Task: estimate the PBE result for rock-salt yttrium arsenide in Fm$\bar{3}$m, no. 225.
Answer: cell volume (Z = 4) 197.8 Å³

Task: estimate the r2SCAN result for BaLa$_2$Ni$_2$O$_{12}$PbRu$_2$ in R3, no. 146.
Answer: conventional cell volume (hexagonal axes) 740.4 Å³ and number of formula units Z 3

Task: estimate the SevenNet-0 (machine-learned potential) result for N$_2$NbV in Pmm2, no. 25.
Answer: unit cell volume (4 atoms) 40.61 Å³

Q: What does PBE give for W (tungsten)?
A: The conventional cell volume (2 atoms) is 32.32 Å³ and the volume per atom is 16.16 Å³.

Task: estimate the r2SCAN result for NbCuSiH in P4/nmm.
Answer: conventional cell volume (8 atoms) 89.04 Å³

Task: estimate the r2SCAN result for Eu$_2$LiPt$_3$ in R$\bar{3}$m, no. 166.
Answer: unit cell volume (hexagonal axes) 341.1 Å³ and number of formula units Z 3

Task: estimate the r2SCAN result for AlIrSr$_2$ in R3m, no. 160.
Answer: cell volume (hexagonal axes) 398.2 Å³ and number of atoms in the cell 12

Q: What does MACE-MPA-0 (machine-learned potential) give for KO$_2$V in P4/mmm, no. 123?
A: The conventional cell volume is 52.33 Å³ and the number of atoms in the cell is 4.

Task: estimate the r2SCAN result for C$_2$SiTa in Pmm2, no. 25.
Answer: unit cell volume (4 atoms) 46.34 Å³

Q: What does rigid-ion Morse (force field) give for MgO (magnesium oxide)?
A: The unit cell volume (8 atoms) is 76.24 Å³.

Q: What does PET-MAD-S 1.6 (machine-learned potential) give for AuIInN in C2, no. 5?
A: The cell volume is 389.9 Å³ and the number of atoms in the cell is 16.

Q: What does r2SCANh give for Ag$_8$Al$_7$O$_{16}$Y in P$\bar{3}$m1, no. 164?
A: The volume of the unit cell is 370.9 Å³ and the number of formula units Z is 1.

Task: estimate the r2SCAN+SOC result for Si$_2$Th$_3$ in P4/mbm, no. 127.
Answer: unit cell volume 256.7 Å³ and number of atoms in the cell 10

Q: What does r2SCAN give for Fe$_4$Pd in C2/m, no. 12?
A: The unit cell volume is 125.8 Å³ and the number of atoms in the cell is 10.

Q: What does r2SCAN give for Mg$_3$Ni$_8$Y in R3m, no. 160?
A: The cell volume V (hexagonal axes, Z = 3) is 482.4 Å³.

Task: estimate the revPBE result for N$_2$WZr in R$\bar{3}$m, no. 166.
Answer: cell volume (hexagonal axes) 135.3 Å³ and number of formula units Z 3

Q: What does r2SCAN+D3(BJ) give for Y3Au2Ga in P4/mmm?
A: The cell volume is 135.5 Å³ and the number of atoms in the cell is 6.

Task: estimate the r2SCAN result for Ca$_2$H$_8$RbRh in P$\bar{3}$m1, no. 164.
Answer: unit cell volume (Z = 1) 191.6 Å³ and volume per atom 15.97 Å³

Q: What does PET-OMat-S (machine-learned potential) give for GeSi in I$\bar{4}$m2, no. 119?
A: The unit cell volume is 69.58 Å³, the number of formula units Z is 2 and the volume per atom is 17.39 Å³.

Task: estimate the vdW-DF3-opt2 result for S$_4$Se$_2$Sn$_3$ in Cm, no. 8.
Answer: unit-cell volume (Z = 2) 431.7 Å³

Task: estimate the rVV10 result for MoPt$_2$Se$_4$Te$_2$ in C2/m, no. 12.
Answer: unit-cell volume (18 atoms) 437.8 Å³

Task: estimate the HSE06 result for O$_{48}$Pb$_{15}$SnZr$_{16}$ in Imm2, no. 44.
Answer: conventional cell volume 2330 Å³ and number of atoms in the cell 160

Task: estimate the MACE-MPA-0 (machine-learned potential) result for CrO$_6$V$_2$ in I$\bar{4}$2m, no. 121.
Answer: unit-cell volume 193.0 Å³ and number of formula units Z 2

Q: What does HSE06+D3(BJ) give for STa$_2$ in P4/nmm, no. 129?
A: The unit cell volume (Z = 2) is 94.36 Å³ and the volume per atom is 15.73 Å³.

Task: estimate the MACE-MPA-0 (machine-learned potential) result for Ag$_2$Au$_2$CaSi$_4$Sr in C222, no. 21.
Answer: volume of the conventional unit cell 398.9 Å³ and number of atoms in the cell 20

Q: What does PET-OMat-S (machine-learned potential) give for tetragonal KBiF6 (potassium hexafluorobismuthate) in No. 132?
A: The volume of the conventional unit cell (16 atoms) is 304.9 Å³.

Q: What does r2SCAN give for Hf$_3$Ir$_4$Si$_4$ in Immm, no. 71?
A: The volume of the unit cell (22 atoms) is 342.2 Å³.

Q: What does PBE give for V6FeGe in Pm-3?
A: The conventional cell volume (8 atoms) is 104.7 Å³.

Q: What does r2SCAN+SOC give for Al$_4$InSb$_5$ in Cm, no. 8?
A: The unit cell volume is 609.7 Å³ and the number of formula units Z is 2.

Q: What does r2SCAN give for Ba$_4$O$_{12}$Ti$_3$Zr in I4mm, no. 107?
A: The volume of the unit cell is 534.8 Å³ and the number of formula units Z is 2.

Task: estimate the CHGNet 0.3.0 (machine-learned potential) result for cristobalite-like boron arsenate.
Answer: unit cell volume (12 atoms) 144.0 Å³

Task: estimate the PBEsol result for Ti5Pt3Si8 in Pm.
Answer: unit-cell volume (Z = 1) 232.2 Å³ and volume per atom 14.51 Å³